{"compound": "CuNi₃O₄", "space_group": "I4/mmm, no. 139", "method": "hybrid DFT (HSE06)", "cell volume per atom [Å3/atom]": 9.2}
{"compound": "O₅Sn₂Zn (001)", "space_group": "Cmcm, no. 63", "system": "top layer half a layer of ZnO, then O, from the bulk band edges", "method": "hybrid DFT (HSE06)", "surface ionization energy [eV]": 7.93}
{"compound": "RhZr₄", "space_group": "Cc, no. 9", "method": "DFT (r2SCAN)", "number of electrons in occupied 4d states per Zr atom": 3.1, "centroid of the occupied Zr 4d PDOS (E_F = 0) [eV]": -1.68, "number of electrons in occupied 4d states per Rh atom": 8.3, "centroid of the occupied Rh 4d PDOS (E_F = 0) [eV]": -3.00}
{"compound": "BCuGaO₆P", "space_group": "Cc, no. 9", "method": "hybrid DFT (HSE06)", "cell volume per atom [Å3/atom]": 15.0}